DFT results

compound	space group	system	theory	cleaving energy [J/m2]
epsilon-InSe	P-6m2	nanosheet, 3-layer-thick film	optB88-vdW	0.32
rhombohedral CaCl$_2$	R-3m	nanosheet, 3-layer-thick film	rev-vdW-DF2	0.18
alpha-GeS	-	nanosheet, 2-layer-thick film	rev-vdW-DF2	0.53
WSeS	C2/m	sheet, 3 layers	PBE+D3(BJ)	0.58